First-principles data

1. TiSi2N4 (I-42d): r2SCAN magnetic moment per formula unit 0.00 μB
2. HfCo4Al (F-43m): r2SCAN total magnetic moment 5.2 μB per formula unit